Cs2TbDyS4 (space group P-3m1); r2SCAN+rVV10; nearest neighbours (Dy–S) 2.76 Å; nearest neighbours (Tb–S) 2.77 Å; nearest neighbours (Cs–S) 3.45 Å
C$_4$H$_5$CoN$_9$ (space group #14); r2SCAN+rVV10; nearest neighbours (N–H) 1.01 Å; nearest neighbours (C–H) 1.08 Å; nearest neighbours (N–N) 1.15 Å; nearest neighbours (C–N) 1.32 Å; nearest neighbours (Co–N) 2.06 Å
Fr$_2$TlYI$_6$ (space group #225); r2SCAN+rVV10; nearest neighbours (Y–I) 3.00 Å; nearest neighbours (Tl–I) 3.29 Å; nearest neighbours (Fr–I) 4.45 Å
Li$_2$Mg$_8$Ni (space group #12); r²SCAN; nearest neighbours (Mg–Ni) 2.64 Å; nearest neighbours (Li–Mg) 2.81 Å
BaNb$_2$As$_2$ (space group #139); r²SCAN; nearest neighbours (Nb–As) 2.66 Å; nearest neighbours (Ba–As) 3.42 Å
RbInGeTe$_3$ (space group #63); r2SCAN+rVV10; nearest neighbours (In–Te) 2.74 Å; nearest neighbours (Ge–Te) 3.05 Å; nearest neighbours (Rb–Te) 3.71 Å
Cr3Fe (space group Cmmm); r²SCAN; nearest neighbours (Cr–Fe) 2.53 Å; nearest neighbours (Cr–Cr) 2.57 Å
MnVO$_4$ (space group #8); r2SCAN+U; nearest neighbours (V–O) 1.67 Å; nearest neighbours (Mn–O) 1.87 Å
InAu₂Tb (space group Fm-3m, No. 225); r²SCAN; nearest neighbours (Au–In) 3.01 Å; nearest neighbours (Tb–Au) 3.01 Å
Rh4Ir3Cu (space group C2/m); r²SCAN; nearest neighbours (Rh–Cu) 2.64 Å; nearest neighbours (Ir–Ir) 2.66 Å
NiTa$_4$S$_8$ (space group #164); r2SCAN+rVV10; nearest neighbours (Ni–S) 2.37 Å; nearest neighbours (Ta–S) 2.46 Å
K$_3$ZnMn$_2$F$_9$ (space group #164); r2SCAN+U; nearest neighbours (Zn–F) 2.02 Å; nearest neighbours (Mn–F) 2.09 Å; nearest neighbours (K–F) 2.92 Å
CuCoSe4 (space group P21/c); r²SCAN; nearest neighbours (Se–Se) 2.38 Å; nearest neighbours (Co–Se) 2.42 Å; nearest neighbours (Cu–Se) 2.51 Å
Hf2Ti3Ni2 (space group C2/m); r²SCAN; nearest neighbours (Ti–Ni) 2.33 Å; nearest neighbours (Hf–Ni) 2.66 Å
PaOsSn (space group #189); r²SCAN; nearest neighbours (Os–Sn) 2.74 Å; nearest neighbours (Pa–Os) 3.00 Å
BaPtSi$_2$ (space group #63); r²SCAN; nearest neighbours (Pt–Si) 2.44 Å; nearest neighbours (Ba–Si) 3.30 Å
Ba8NiAu2Zn (space group P2/m); r²SCAN; nearest neighbours (Ba–Ni) 3.08 Å; nearest neighbours (Ba–Au) 3.28 Å; nearest neighbours (Ba–Zn) 3.36 Å
CrTa$_3$(PO$_4$)$_6$ (space group #146); r2SCAN+U; nearest neighbours (P–O) 1.49 Å; nearest neighbours (Ta–O) 1.94 Å; nearest neighbours (Cr–O) 1.97 Å
Y$_2$MnSbO$_7$ (space group #74); r2SCAN+U; nearest neighbours (Mn–O) 1.94 Å; nearest neighbours (Sb–O) 1.96 Å; nearest neighbours (Y–O) 2.19 Å
BaAu$_2$ZnSn (space group #119); r²SCAN; nearest neighbours (Au–Sn) 2.73 Å; nearest neighbours (Au–Zn) 2.73 Å; nearest neighbours (Ba–Au) 3.58 Å
C$_{24}$H$_{36}$CoN$_2$O$_8$ (space group #1); r2SCAN+rVV10; nearest neighbours (H–O) 0.97 Å; nearest neighbours (H–C) 1.08 Å; nearest neighbours (C–O) 1.25 Å; nearest neighbours (C–C) 1.39 Å; nearest neighbours (N–C) 1.47 Å; nearest neighbours (Co–O) 2.01 Å
Sr$_2$Ag$_4$ZnGa$_3$ (space group #115); r²SCAN; nearest neighbours (Ag–Ga) 2.62 Å; nearest neighbours (Ag–Zn) 2.64 Å; nearest neighbours (Sr–Ag) 3.44 Å
In$_2$NpI$_4$Br$_2$ (space group #12); r2SCAN+U; nearest neighbours (Np–Br) 2.74 Å; nearest neighbours (Np–I) 3.02 Å; nearest neighbours (In–Br) 3.33 Å
Ca$_2$Ga$_3$Sn (space group #8); r²SCAN; nearest neighbours (Ga–Ga) 2.63 Å; nearest neighbours (Ga–Sn) 2.79 Å; nearest neighbours (Ca–Ga) 3.09 Å; nearest neighbours (Ca–Sn) 3.22 Å